{"formula": "cubic Ba₂InO₆P", "sg": "Fm3̄m", "xc": "LAK", "CBM effective mass [m0]": 0.22}
{"formula": "C7H7BrN2S", "sg": "P-1", "case": "at 2 GPa", "xc": "HSE06+D3", "calculated energy band gap [eV]": 4.25}